Crystal & Space group & Method & Result \\
\hline
Fe$_2$ZrIn & Pmma & r²SCAN & average Bader charge of Fe -0.40 e; average Bader charge of Zr 1.34 e; average Bader charge of In -0.55 e \\
Y$_4$Mg$_3$Ni & P4/mmm & r²SCAN & average Bader charge of Y 1.10 e; average Bader charge of Mg -0.77 e; average Bader charge of Ni -2.09 e \\
YAg$_4$Al$_8$ & I4/mmm & r²SCAN & average Bader charge of Y 1.55 e; average Bader charge of Ag -1.49 e; average Bader charge of Al 0.55 e \\
FeNi$_5$Pd$_6$ & P2/m & r²SCAN & average Bader charge of Fe 0.78 e; average Bader charge of Ni 0.24 e; average Bader charge of Pd -0.33 e \\
NdFe4Sb12 & Im-3 & r²SCAN & average Bader charge of Nd 1.52 e; average Bader charge of Fe -0.04 e; average Bader charge of Sb -0.11 e \\
C6H4Cl3NO2S & P21/c & r²SCAN+rVV10 & average Bader charge of C -0.01 e; average Bader charge of H 0.11 e; average Bader charge of O -1.35 e; average Bader charge of N -0.53 e; average Bader charge of S 2.89 e; average Bader charge of Cl -0.02 e \\
Ca$_6$Ag$_3$Ge$_5$ & Cm & r²SCAN & average Bader charge of Ca 1.38 e; average Bader charge of Ag -0.66 e; average Bader charge of Ge -1.25 e \\
InGa$_6$Sn$_2$ & C2/m & r²SCAN & average Bader charge of In 0.26 e; average Bader charge of Ga -0.05 e; average Bader charge of Sn 0.03 e \\